Calculated properties

NbNi3 (Pmmn, orthorhombic), +1.6% (010) biaxial strain by r2SCAN meta-GGA → lowest optical phonon frequency at Γ (imaginary shown as negative) 133.0 cm-1
ordered In0.6Al0.4P0.6As0.4 (Imm2, orthorhombic) by MACE-MPA-0 (machine-learned potential) → lowest optical phonon frequency at Γ (imaginary shown as negative) 54.26 cm-1
ordered GaSe0.5S0.5 (R3m, rhombohedral), uniaxial strain ∥ [1-100]: -1% by SevenNet-l3i5+D3(BJ) (machine-learned potential) → lowest optical phonon frequency at Γ (imaginary shown as negative) 13.79 cm-1
K3VS2Se2 (Cmm2, orthorhombic) by GGA-PBEsol → lowest optical phonon frequency at Γ (imaginary shown as negative) 27.29 cm-1, ε_∞ (isotropic average) 2.168, direction-averaged n(0) 1.472
Ta3Ti3In2 (I4mm, tetragonal) by GGA-PBEsol → lowest optical phonon frequency at Γ (imaginary shown as negative) 79.71 cm-1
TiCuPtAl (F-43m, cubic) by GGA-PBEsol → lowest optical phonon frequency at Γ (imaginary shown as negative) 95.24 cm-1
Ag2CdGeS4 (I-42m), +2% uniaxial strain along [100] by PET-OMat-S (machine-learned potential) → lowest optical phonon frequency at Γ (imaginary shown as negative) 36.27 cm-1
gamma-germanium telluride, +1% (001) biaxial strain by rVV10 → lowest optical phonon frequency at Γ (imaginary shown as negative) 23.54 cm-1
CaMgGe (P4/nmm) by HSE06 hybrid DFT → lowest optical phonon frequency at Γ (imaginary shown as negative) 111.5 cm-1
AlPt (P4/mmm) by GGA-PBEsol → lowest optical phonon frequency at Γ (imaginary shown as negative) 222.8 cm-1
LaIrZn (P-6m2), +2.4% uniaxial strain along [1-100] by HSE06 hybrid DFT → lowest optical phonon frequency at Γ (imaginary shown as negative) 62.52 cm-1
EuGe2-type barium disilicide, +1.5% (10-10) biaxial strain by DFT-LDA → lowest optical phonon frequency at Γ (imaginary shown as negative) 139.5 cm-1
NbOClBr2 (C2, monoclinic), uniaxial strain ∥ [100]: -1.6% by HSE06+D3(BJ) → lowest optical phonon frequency at Γ (imaginary shown as negative) 43.18 cm-1
ordered LiIn0.5Ga0.5O2 (I-4, tetragonal), at a pressure of 3 GPa by GGA-PBEsol → lowest optical phonon frequency at Γ (imaginary shown as negative) 148.6 cm-1
HgGaBr4 (P-1, triclinic), at a pressure of 3 GPa by PET-MAD-S 1.6+D3(BJ) (machine-learned potential) → lowest optical phonon frequency at Γ (imaginary shown as negative) 25.84 cm-1
TiNbFe (Imma) by PET-OMat-S (machine-learned potential) → lowest optical phonon frequency at Γ (imaginary shown as negative) 57.05 cm-1
W2ZnS4 (Fd-3m, cubic) by PET-MAD-S 1.6 (machine-learned potential) → lowest optical phonon frequency at Γ (imaginary shown as negative) -289.3 cm-1
ZrGeO4 (zirconium germanate) (Cmmm, orthorhombic) by MACE-MPA-0 (machine-learned potential) → lowest optical phonon frequency at Γ (imaginary shown as negative) 134.6 cm-1
GaAl5P5As (Cm, monoclinic), at a pressure of 3 GPa by r2SCAN meta-GGA → lowest optical phonon frequency at Γ (imaginary shown as negative) 85.55 cm-1, ε_∞ (isotropic average) 7.760, direction-averaged n(0) 2.786
ε-InSe (P-6m2), -1% uniaxial strain along [0001] by rev-vdW-DF2 → lowest optical phonon frequency at Γ (imaginary shown as negative) 17.27 cm-1
BaLuO6Br (P312, trigonal), at a pressure of 9 GPa by r2SCAN meta-GGA → lowest optical phonon frequency at Γ (imaginary shown as negative) -88.18 cm-1, ε_∞ (isotropic average) 3.696, direction-averaged n(0) 1.923
Zr2PbGeS6Se2 (Cm) by rVV10 → lowest optical phonon frequency at Γ (imaginary shown as negative) 25.79 cm-1
CuAgHgSnSe2Te2 (C2, monoclinic), +1.6% (010) biaxial strain by PET-OMat-S (machine-learned potential) → lowest optical phonon frequency at Γ (imaginary shown as negative) 26.23 cm-1
full-Heusler MnCo2Sn, uniaxial strain ∥ [110]: -3% by SevenNet-l3i5 (machine-learned potential) → lowest optical phonon frequency at Γ (imaginary shown as negative) 122.5 cm-1
KMg4Sb3 (R-3m, rhombohedral) by MACE-MPA-0+D3(BJ) (machine-learned potential) → lowest optical phonon frequency at Γ (imaginary shown as negative) 51.94 cm-1
B2 rhodium aluminide, -2% (111) biaxial strain by r2SCAN meta-GGA → lowest optical phonon frequency at Γ (imaginary shown as negative) 272.9 cm-1
Ag2CdPbS4 (I-42m, tetragonal) by DFT-LDA → lowest optical phonon frequency at Γ (imaginary shown as negative) 36.00 cm-1
Mg2Ge2PBi3 (C2, monoclinic) by r2SCAN meta-GGA (remark: doubtful: differences from other cells or methods may come from unequal k-meshes, smearings or other settings) → lowest optical phonon frequency at Γ (imaginary shown as negative) 30.13 cm-1
Al3PAs2 (P3m1, trigonal), uniaxial strain ∥ [1-100]: -1% by GGA-PBEsol → lowest optical phonon frequency at Γ (imaginary shown as negative) 64.07 cm-1, average lattice thermal conductivity at 300 K 45.69 W/m·K, lattice thermal conductivity κ_⊥ (normal to c) at 300 K 50.56 W/m·K, c-axis component of the lattice thermal conductivity tensor at 300 K 35.94 W/m·K, lattice thermal conductivity (κ_xx + κ_yy + κ_zz)/3 at 300 K with one isotope per element 45.69 W/m·K
Co2Sn3 (P-3m1), on the lattice of Co2In3 by r2SCAN meta-GGA → lowest optical phonon frequency at Γ (imaginary shown as negative) 97.47 cm-1
La4PtIn3 (Pmm2, orthorhombic), constrained to the La4NiIn3 lattice by r2SCAN meta-GGA → lowest optical phonon frequency at Γ (imaginary shown as negative) -25.22 cm-1
YZn2Al (Amm2, orthorhombic) by GGA-PBEsol → lowest optical phonon frequency at Γ (imaginary shown as negative) 86.27 cm-1, λ_ep 0.313, mean free path of electrons at 300 K 7.441 nm